| Crystal | Method | Highest e31,f under substrate clamping [C/m2] | Maximum piezoelectric energy-harvesting figure of merit (FOM) [GPa] |
|---|---|---|---|
| beta-La2WO6 | r2SCAN meta-GGA | 0.60 | 1.1 |